MS0 gives orthorhombic scandium orthovanadate (Cmcm) a total energy with respect to the I41/amd structure of 8.74 meV/atom.